First-principles data

At the r2SCAN+rVV10 level, TiCs<sub>2</sub>Ge<sub>3</sub>O<sub>9</sub> [#155] shows a calculated density of 4.35 g/cc, an energy above the convex hull of competing phases of 25 meV/atom and an E<sub>coh</sub> of 5.21 eV atom⁻¹.
According to PBEsol, from the optical spectrum, ScNi<sub>4</sub>P<sub>2</sub> (scandium nickel phosphide) [#136] (wavelength: 633, thickness: 10) has a Drude plasma frequency of 2.94 eV.
At the r2SCAN+rVV10 with independent particles and HSE06's gap, at long wavelengths level, TaRbO<sub>2</sub>Cl<sub>2</sub> [#123] (gap: HSE06, wavelength: 589, thickness: 500) shows a zero-frequency IPA refractive index n(0) of 1.91 and a zero-frequency birefringence at the independent-particle level of 0.087.
At the SevenNet-l3i5 (machine-learned potential) level, PbPtF<sub>6</sub> (lead platinum fluoride) [#166] shows an enthalpy of formation of -1.81 eV atom⁻¹.
At the DFT-PBEsol level, RuRh intermetallic [#164] (remark: without LO-TO splitting) shows a highest phonon wavenumber at q = 0 (without LO–TO splitting) of 275 cm^-1.
At the DFT-PBEsol level, Sr<sub>2</sub>SeS [#123] shows an isotropic aggregate V<sub>S</sub> of 2.746 km/s and a θ<sub>D</sub> from the mean sound velocity of 297.3 K.
At the DFT-PBE level, ZrV intermetallic [#221] shows a net spin moment of 1.07 μ_B/atom.
At the DFT-r2SCAN level, ZrNiAl-type AlPdY shows a mean atomic volume of 19.9 Å3/atom.
At the DFT (LDA) level, Al<sub>2</sub>Ga<sub>2</sub>N<sub>3</sub>P [#6] shows an a of 5.350 Å, a lattice parameter b of 3.277 Å and a cell length c of 5.770 Å.
At the DFT-HSE06 level, NaBiC<sub>2</sub>O<sub>6</sub> [#26] shows a calculated E<sub>g</sub> of 5.53 eV.
According to DFT-r2SCAN, B2 AlRu [#221] has a D(E) averaged from about 0.4 eV below to about 0.4 eV above E<sub>F</sub> of 0.701 states/eV per atom, a polarization-averaged intraband plasma energy of 8.037 eV and a directionally averaged resistivity–mean free path product of 5.543 10⁻¹⁶ Ω m².
At the MACE-MPA-0+D3(BJ) (machine-learned potential) level, ScGaAl<sub>2</sub>N<sub>4</sub> (scandium gallium aluminum nitride) [#99] shows an enthalpy of formation of -1.17 eV atom⁻¹.